At the r2SCAN level, W5AuBi (space group I4/mmm, No. 139) shows a mass density of 16.91 g/cm³, a decomposition energy (negative if stable) of 199 meV/atom, an energy of cohesion of 6.31 eV/atom and a density of states at the Fermi level of 0.63 per eV per atom.
According to PBEsol, SrCd5 (space group P6/mmm, No. 191) has a mass density of 7.330 g/cm³, an average nearest-neighbour interatomic distance of 3.001 angstrom, a unit cell dimension a of 4.903 angstrom, a lattice constant c of 7.069 angstrom and a d_avg (Cd site to first-shell neighbours) of 3.247 angstrom.